cubic LiTi3N4 (space group Pm-3m, No. 221) was studied in r2SCAN meta-GGA, where its density equals 4.72 g/cm³, its energy above competing phases equals 65 meV/atom, its cohesive energy equals 6.01 eV/atom and its states at Fermi level equals 0.14 per eV per atom.
Within r2SCAN meta-GGA, rhombohedral La5Mg (space group R32, No. 155) is found to have an elastic constant (C11) of 42.2 GPa, an elastic constant (C12) of 16.2 GPa, an elastic constant (C13) of 15.7 GPa, an elastic constant (C33) of 38.4 GPa, an elastic constant (C44) of 13.5 GPa and an elastic constant (C14) of 0.6 GPa.
Within r2SCAN meta-GGA, monoclinic Sr2Cu2HfS5 (space group C2/m, No. 12) is found to have a mean on site force constant (Sr) of 72 N/m, a mean on site force constant (Cu) of 70 N/m, a mean on site force constant (Hf) of 138 N/m and a mean on site force constant (S) of 120 N/m.
BaCo2(PO4)2·H2O (space group C2) was studied in r²SCAN+U and HSE06 (remark: has imaginary modes), where its electronic permittivity equals 2.85, its refractive index equals 1.69, its birefringence equals 0.023, its reflectance below the gap equals 0.065, its electronic polarisability equals 17.1 Å³ per formula unit and its highest polar longitudinal frequency equals 3681 cm-1.